At the r2SCAN meta-GGA level, Ca3Pt4Ga7 [C2/m] shows a states at Fermi level with spin-orbit coupling of 0.34 per eV per atom.

According to r2SCAN meta-GGA, Mg2PtCu [I-4m2] has a states at Fermi level with spin-orbit coupling of 0.34 per eV per atom and a cohesive energy with spin-orbit coupling of 3.57 eV/atom.

At the r2SCAN+rVV10 level, CePa3Se8 [R-3m] shows a states at Fermi level with spin-orbit coupling of 0.74 per eV per atom.

At the r2SCAN+rVV10 level, La8IrAs3Te4 [R-3m] shows a states at Fermi level with spin-orbit coupling of 0.53 per eV per atom.

At the r2SCAN meta-GGA level, Ca4IrZn3 [Pmm2] shows a states at Fermi level with spin-orbit coupling of 0.60 per eV per atom and a cohesive energy with spin-orbit coupling of 2.70 eV/atom.

At the r2SCAN meta-GGA level, UGa3 [Pm-3m] shows a states at Fermi level with spin-orbit coupling of 0.46 per eV per atom.

According to r2SCAN meta-GGA, Hf2BBi [P6_3/mmc] has a states at Fermi level with spin-orbit coupling of 0.47 per eV per atom.

At the r2SCAN+rVV10 level, LaHfSe3 [C2/m] shows a states at Fermi level with spin-orbit coupling of 0.35 per eV per atom.

At the r2SCAN+rVV10 level, PdAu2Bi4 [C2/m] shows a states at Fermi level with spin-orbit coupling of 0.52 per eV per atom.

According to r2SCAN meta-GGA, Ba4AuN [Cmcm] has a states at Fermi level with spin-orbit coupling of 0.63 per eV per atom.

At the r2SCAN+rVV10 level, Ba6As2IBr3 [C2/m] shows a states at Fermi level with spin-orbit coupling of 0.36 per eV per atom.

According to r2SCAN meta-GGA, Pd6Au3Ga [P2_1/m] has a states at Fermi level with spin-orbit coupling of 0.53 per eV per atom.